Computed values

Q: What does RPBE give for cubic NbPtRu$_{2}$ in Fm$\bar{3}$m?
A: The volume of the unit cell (Z = 4) is 249.9 Å³ and the volume per atom is 15.62 Å³.